DFT results

Compound, Symmetry, Theory, Result
MgCoSn4, P4/mmm, r²SCAN, Co 3d partial density of states at the Fermi level per eV per Co atom 0.93; Sn 5s partial density of states at the Fermi level per eV per Sn atom 0.096; Sn 5p partial density of states at the Fermi level per eV per Sn atom 0.37
Zr₂AgZn₁₆, "R3m, rhombohedral", r²SCAN, Zr 4d partial density of states at the Fermi level per eV per Zr atom 0.93; Ag 4d partial density of states at the Fermi level per eV per Ag atom 0.024; Zn 3d partial density of states at the Fermi level per eV per Zn atom 0.005
Mn₃Fe₃Ge₂, "P6̄m2, hexagonal", r²SCAN, Mn 3d partial density of states at the Fermi level per eV per Mn atom 0.65; Fe 3d partial density of states at the Fermi level per eV per Fe atom 0.57; Ge 4s partial density of states at the Fermi level per eV per Ge atom 0.022; Ge 4p partial density of states at the Fermi level per eV per Ge atom 0.22
Ca₃Cd₂Ga, "P3̄m1, trigonal", r²SCAN, Ca 3d partial density of states at the Fermi level per eV per Ca atom 0.50; Cd 4d partial density of states at the Fermi level per eV per Cd atom 0.006; Ga 4s partial density of states at the Fermi level per eV per Ga atom 0.030; Ga 4p partial density of states at the Fermi level per eV per Ga atom 0.39
SbSe₂, "P3̄m1, trigonal", r²SCAN+rVV10, Sb 5s partial density of states at the Fermi level per eV per Sb atom 0.32; Sb 5p partial density of states at the Fermi level per eV per Sb atom 0.051; Se 4p partial density of states at the Fermi level per eV per Se atom 0.58
Co₂AuTe₄, "Fd3̄m, cubic", r²SCAN, Co 3d partial density of states at the Fermi level per eV per Co atom 0.31; Au 5d partial density of states at the Fermi level per eV per Au atom 0.12; Te 5s partial density of states at the Fermi level per eV per Te atom 0.005; Te 5p partial density of states at the Fermi level per eV per Te atom 0.33
Ti₂V₄Si₃C₃, "C2/c, monoclinic", r²SCAN, Ti 3d partial density of states at the Fermi level per eV per Ti atom 0.62; V 3d partial density of states at the Fermi level per eV per V atom 1.07; Si 3p partial density of states at the Fermi level per eV per Si atom 0.15; C 2p partial density of states at the Fermi level per eV per C atom 0.052
RbNa₂Te₄, "C2/c, monoclinic", r²SCAN+rVV10, Te 5s partial density of states at the Fermi level per eV per Te atom 0.015; Te 5p partial density of states at the Fermi level per eV per Te atom 0.56
CoRhIr2, Cm, r²SCAN, Co 3d partial density of states at the Fermi level per eV per Co atom 1.14; Rh 4d partial density of states at the Fermi level per eV per Rh atom 0.76; Ir 5d partial density of states at the Fermi level per eV per Ir atom 0.72
Ca₃Pt₃Zn, "Cmcm, orthorhombic", r²SCAN, Ca 3d partial density of states at the Fermi level per eV per Ca atom 0.24; Pt 5d partial density of states at the Fermi level per eV per Pt atom 0.17; Zn 3d partial density of states at the Fermi level per eV per Zn atom 0.009
ScAu₂Al, "Fm3̄m, cubic", r²SCAN, Sc 3d partial density of states at the Fermi level per eV per Sc atom 0.81; Au 5d partial density of states at the Fermi level per eV per Au atom 0.11; Al 3p partial density of states at the Fermi level per eV per Al atom 0.45
V₄GeC₂S, "P6̄m2, hexagonal", r²SCAN, V 3d partial density of states at the Fermi level per eV per V atom 1.16; Ge 4s partial density of states at the Fermi level per eV per Ge atom 0.038; Ge 4p partial density of states at the Fermi level per eV per Ge atom 0.26; C 2p partial density of states at the Fermi level per eV per C atom 0.078; S 3p partial density of states at the Fermi level per eV per S atom 0.098
HfZr₃, "Imm2, orthorhombic", r²SCAN, Hf 5d partial density of states at the Fermi level per eV per Hf atom 0.57; Zr 4d partial density of states at the Fermi level per eV per Zr atom 0.67
La5Ru2Ge, I4/mcm, r²SCAN, La 5d partial density of states at the Fermi level per eV per La atom 0.93; La 4f partial density of states at the Fermi level per eV per La atom 0.10; Ru 4d partial density of states at the Fermi level per eV per Ru atom 0.43; Ge 4s partial density of states at the Fermi level per eV per Ge atom 0.027; Ge 4p partial density of states at the Fermi level per eV per Ge atom 0.26
Y₁₂Co₆Cu, "Im3̄, cubic", r²SCAN, Y 4d partial density of states at the Fermi level per eV per Y atom 0.67; Co 3d partial density of states at the Fermi level per eV per Co atom 0.52; Cu 3d partial density of states at the Fermi level per eV per Cu atom 0.042
Sc₂CrB₆, "Pbam, orthorhombic", r²SCAN, Sc 3d partial density of states at the Fermi level per eV per Sc atom 0.32; Cr 3d partial density of states at the Fermi level per eV per Cr atom 0.66; B 2p partial density of states at the Fermi level per eV per B atom 0.065
NiRh₆Ir₅, "Cmmm, orthorhombic", r²SCAN, Ni 3d partial density of states at the Fermi level per eV per Ni atom 1.10; Rh 4d partial density of states at the Fermi level per eV per Rh atom 0.96; Ir 5d partial density of states at the Fermi level per eV per Ir atom 0.97
RbAgPdF₅, "Imma, orthorhombic", r²SCAN, Ag 4d partial density of states at the Fermi level per eV per Ag atom 0.72; Pd 4d partial density of states at the Fermi level per eV per Pd atom 0.51; F 2p partial density of states at the Fermi level per eV per F atom 0.11
NiPt₅Ga₂, "Pbam, orthorhombic", r²SCAN, Ni 3d partial density of states at the Fermi level per eV per Ni atom 0.78; Pt 5d partial density of states at the Fermi level per eV per Pt atom 0.39; Ga 4s partial density of states at the Fermi level per eV per Ga atom 0.15; Ga 4p partial density of states at the Fermi level per eV per Ga atom 0.11
Yb₂CdGe₂, "P4/mbm, tetragonal", r²SCAN, Yb 5d partial density of states at the Fermi level per eV per Yb atom 0.53; Yb 4f partial density of states at the Fermi level per eV per Yb atom 1.08; Cd 4d partial density of states at the Fermi level per eV per Cd atom 0.016; Ge 4s partial density of states at the Fermi level per eV per Ge atom 0.014; Ge 4p partial density of states at the Fermi level per eV per Ge atom 0.33
Sc₂PtAs, "Amm2, orthorhombic", r²SCAN, Sc 3d partial density of states at the Fermi level per eV per Sc atom 0.50; Pt 5d partial density of states at the Fermi level per eV per Pt atom 0.11; As 4s partial density of states at the Fermi level per eV per As atom 0.005; As 4p partial density of states at the Fermi level per eV per As atom 0.053
SrMgAl₂Ge₂, "P3̄m1, trigonal", r²SCAN, Sr 4d partial density of states at the Fermi level per eV per Sr atom 0.28; Al 3p partial density of states at the Fermi level per eV per Al atom 0.33; Ge 4s partial density of states at the Fermi level per eV per Ge atom 0.052; Ge 4p partial density of states at the Fermi level per eV per Ge atom 0.13
La₂Sc₂Ge₂H, "I4/mmm, tetragonal", r²SCAN, La 5d partial density of states at the Fermi level per eV per La atom 0.55; La 4f partial density of states at the Fermi level per eV per La atom 0.052; Sc 3d partial density of states at the Fermi level per eV per Sc atom 0.90; Ge 4s partial density of states at the Fermi level per eV per Ge atom 0.004; Ge 4p partial density of states at the Fermi level per eV per Ge atom 0.083; H 1s partial density of states at the Fermi level per eV per H atom 0.004
AuNb4P2S20, C2/c, r²SCAN+rVV10, Au 5d partial density of states at the Fermi level per eV per Au atom 0.004; Nb 4d partial density of states at the Fermi level per eV per Nb atom 0.55; P 3p partial density of states at the Fermi level per eV per P atom 0.003; S 3p partial density of states at the Fermi level per eV per S atom 0.047